Calculated properties

compound, symmetry, method, result
Ba3Cr2La2O15Ti3, Cmmm, r2SCAN+U, electron density of states mass 5.3 m_e; effective density of conduction states at 300 K 3e+20 per cm³; distance to the next conduction band of its spin 0.00 eV; hole mass 6.9 m_e; hole density of states mass 10 m_e; effective density of valence states at 300 K 8.2e+20 per cm³
AsBr6CuTl, C2, r2SCAN+rVV10, electron density of states mass 3.7 m_e; effective density of conduction states at 300 K 1.8e+20 per cm³; distance to the next conduction band of its spin 1.81 eV; hole mass 1.6 m_e; hole density of states mass 2.6 m_e; effective density of valence states at 300 K 1.1e+20 per cm³
CsCu2P2Rb3, Pm, r2SCAN+rVV10, electron density of states mass 0.51 m_e; effective density of conduction states at 300 K 9.1e+18 per cm³; distance to the next conduction band 0.47 eV; hole mass 2.1 m_e; hole density of states mass 1.9 m_e; effective density of valence states at 300 K 6.5e+19 per cm³
SrZnCl4, I41/a, r2SCAN+rVV10, electron density of states mass 0.43 m_e; effective density of conduction states at 300 K 7.1e+18 per cm³; distance to the next conduction band 1.36 eV; hole mass 3.4 m_e; hole density of states mass 6.2 m_e; effective density of valence states at 300 K 3.9e+20 per cm³
AgK3Se8Sn3, P4/nbm, r2SCAN+rVV10, electron density of states mass 0.70 m_e; effective density of conduction states at 300 K 1.5e+19 per cm³; distance to the next conduction band 0.00 eV; hole mass 2.9 m_e; hole density of states mass 5.6 m_e; effective density of valence states at 300 K 3.4e+20 per cm³
AgH4F5, I41/a, DFT-r2SCAN, electron density of states mass 0.64 m_e; effective density of conduction states at 300 K 1.3e+19 per cm³; distance to the next conduction band 3.01 eV; hole mass 29 m_e; hole density of states mass 21 m_e; effective density of valence states at 300 K 2.3e+21 per cm³
CF2N2Sr2, P-3m1, DFT-r2SCAN, electron density of states mass 0.63 m_e; effective density of conduction states at 300 K 1.2e+19 per cm³; distance to the next conduction band 1.49 eV; hole mass 16 m_e; hole density of states mass 24 m_e; effective density of valence states at 300 K 3e+21 per cm³
MnP2O7, P21/c, r2SCAN+U, electron density of states mass 21 m_e; effective density of conduction states at 300 K 2.5e+21 per cm³; distance to the next conduction band of its spin 0.00 eV; hole mass 14 m_e; hole density of states mass 11 m_e; effective density of valence states at 300 K 9.2e+20 per cm³
Li6NiO4, Pmmn, r2SCAN+U, electron density of states mass 7.0 m_e; effective density of conduction states at 300 K 4.6e+20 per cm³; distance to the next conduction band of its spin 0.05 eV; hole mass 5.5 m_e; hole density of states mass 12 m_e; effective density of valence states at 300 K 1e+21 per cm³
SbPO2F6, P-1, r2SCAN+rVV10, electron density of states mass 0.96 m_e; effective density of conduction states at 300 K 2.3e+19 per cm³; distance to the next conduction band 0.68 eV; hole mass 35 m_e; hole density of states mass 18 m_e; effective density of valence states at 300 K 1.9e+21 per cm³
C3H5N7O2, Cc, r2SCAN+rVV10, electron density of states mass 6.3 m_e; effective density of conduction states at 300 K 4e+20 per cm³; distance to the next conduction band 0.00 eV; hole mass 8.6 m_e; hole density of states mass 10 m_e; effective density of valence states at 300 K 8.1e+20 per cm³
K8SnSb4, Fd-3m, r2SCAN+rVV10, electron density of states mass 0.19 m_e; effective density of conduction states at 300 K 2.1e+18 per cm³; distance to the next conduction band 0.37 eV; hole mass 13 m_e; hole density of states mass 22 m_e; effective density of valence states at 300 K 2.7e+21 per cm³
Cs3ErPr2Te6, C2/m, r2SCAN+rVV10, electron density of states mass 1.2 m_e; effective density of conduction states at 300 K 3.5e+19 per cm³; distance to the next conduction band 0.25 eV; hole mass 0.56 m_e; hole density of states mass 1.1 m_e; effective density of valence states at 300 K 2.8e+19 per cm³
IK2Na2O6, C2/m, DFT-r2SCAN, electron density of states mass 8.4 m_e; effective density of conduction states at 300 K 6.1e+20 per cm³; distance to the next conduction band of its spin 3.24 eV; distance to the conduction bottom of the other spin 3.23 eV; hole mass 19 m_e; hole density of states mass 15 m_e
CuLaP2Zn, P3m1, DFT-r2SCAN, electron density of states mass 1.0 m_e; effective density of conduction states at 300 K 2.6e+19 per cm³; distance to the next conduction band 1.53 eV; hole mass 0.38 m_e; hole density of states mass 0.77 m_e; effective density of valence states at 300 K 1.7e+19 per cm³
I2S3U2, C2/m, r2SCAN+rVV10, electron density of states mass 4.7 m_e; effective density of conduction states at 300 K 2.5e+20 per cm³; distance to the next conduction band of its spin 0.06 eV; distance to the conduction bottom of the other spin 0.57 eV; hole mass 1.7 m_e; hole density of states mass 1.7 m_e
Cl6IrKNi, P312, r2SCAN+U+rVV10, electron density of states mass 11 m_e; effective density of conduction states at 300 K 8.7e+20 per cm³; distance to the next conduction band of its spin 0.00 eV; distance to the conduction bottom of the other spin 0.22 eV; hole mass 6.3 m_e; hole density of states mass 8.1 m_e
F8HgTl2, C2/m, DFT-r2SCAN, electron density of states mass 0.40 m_e; effective density of conduction states at 300 K 6.4e+18 per cm³; distance to the next conduction band 3.30 eV; hole mass 2.9 m_e; hole density of states mass 4.6 m_e; effective density of valence states at 300 K 2.5e+20 per cm³
AgCsF6Te, P1, DFT-r2SCAN, electron density of states mass 1.6 m_e; effective density of conduction states at 300 K 5.1e+19 per cm³; distance to the next conduction band 1.19 eV; hole mass 13 m_e; hole density of states mass 15 m_e; effective density of valence states at 300 K 1.5e+21 per cm³
K2Dy(CO3)(PO4), P21/m, DFT-r2SCAN, electron density of states mass 0.59 m_e; effective density of conduction states at 300 K 1.2e+19 per cm³; distance to the next conduction band 1.10 eV
O5PuRb4, I4, DFT-r2SCAN, electron density of states mass 26 m_e; effective density of conduction states at 300 K 3.3e+21 per cm³; distance to the next conduction band of its spin 0.12 eV; hole mass 29 m_e; hole density of states mass 21 m_e; effective density of valence states at 300 K 2.5e+21 per cm³
Nb2O12Y5, C2/m, DFT-r2SCAN, electron density of states mass 9.6 m_e; effective density of conduction states at 300 K 7.5e+20 per cm³; distance to the next conduction band of its spin 0.49 eV; hole mass 4.3 m_e; hole density of states mass 10 m_e; effective density of valence states at 300 K 8.2e+20 per cm³
FrLaS2, P63/mmc, r2SCAN+rVV10, electron density of states mass 1.4 m_e; effective density of conduction states at 300 K 3.9e+19 per cm³; distance to the next conduction band 0.27 eV; hole mass 2.8 m_e; hole density of states mass 4.4 m_e; effective density of valence states at 300 K 2.3e+20 per cm³
Ac2InK3S6, C2/m, r2SCAN+rVV10, electron density of states mass 0.74 m_e; effective density of conduction states at 300 K 1.6e+19 per cm³; distance to the next conduction band 1.13 eV; hole mass 4.3 m_e; hole density of states mass 6.5 m_e; effective density of valence states at 300 K 4.2e+20 per cm³
BiF6HgK, P-31c, DFT-r2SCAN, electron density of states mass 13 m_e; effective density of conduction states at 300 K 1.1e+21 per cm³; distance to the next conduction band 0.00 eV; hole mass 8.9 m_e; hole density of states mass 19 m_e; effective density of valence states at 300 K 2.2e+21 per cm³
LiO7P2Tl, P21, DFT-r2SCAN, electron density of states mass 0.76 m_e; effective density of conduction states at 300 K 1.7e+19 per cm³; distance to the next conduction band 1.02 eV; hole mass 5.4 m_e; hole density of states mass 10 m_e; effective density of valence states at 300 K 8.5e+20 per cm³
F6Os, Pnma, r2SCAN+rVV10, electron density of states mass 22 m_e; effective density of conduction states at 300 K 2.6e+21 per cm³; distance to the next conduction band of its spin 0.00 eV; hole mass 31 m_e; hole density of states mass 17 m_e; effective density of valence states at 300 K 1.7e+21 per cm³
ordered Ba0.8Ca0.2Se, R-3m, r2SCAN+rVV10, electron density of states mass 1.0 m_e; effective density of conduction states at 300 K 2.7e+19 per cm³; distance to the next conduction band 0.46 eV; hole mass 1.3 m_e; hole density of states mass 1.2 m_e; effective density of valence states at 300 K 3.5e+19 per cm³
LiNaNb2O4, P-3m1, DFT-r2SCAN, electron density of states mass 6.2 m_e; effective density of conduction states at 300 K 3.9e+20 per cm³; distance to the next conduction band 0.00 eV; hole mass 0.73 m_e; hole density of states mass 0.78 m_e; effective density of valence states at 300 K 1.7e+19 per cm³
AgCrHfS4, Cm, DFT-r2SCAN, electron density of states mass 2.0 m_e; effective density of conduction states at 300 K 7.2e+19 per cm³; distance to the next conduction band of its spin 0.03 eV; hole mass 0.75 m_e; hole density of states mass 0.93 m_e; effective density of valence states at 300 K 2.2e+19 per cm³
C4H10CdN6OS2, P2/c, r2SCAN+rVV10, electron density of states mass 6.2 m_e; effective density of conduction states at 300 K 3.9e+20 per cm³; distance to the next conduction band 0.00 eV; hole mass 2.4 m_e; hole density of states mass 5.5 m_e; effective density of valence states at 300 K 3.2e+20 per cm³
GeS4Sr2, Pnma, r2SCAN+rVV10, electron density of states mass 2.4 m_e; effective density of conduction states at 300 K 9.3e+19 per cm³; distance to the next conduction band 0.00 eV; hole mass 2.0 m_e; hole density of states mass 3.1 m_e; effective density of valence states at 300 K 1.4e+20 per cm³